First-principles data

thiospinel CoRh2S4 in Fd-3m, at 600 K / r2SCAN / ω at 50% κph accumulation (100 nm grains): 83 cm^-1 / ω at 90% κph accumulation (100 nm grains): 136 cm^-1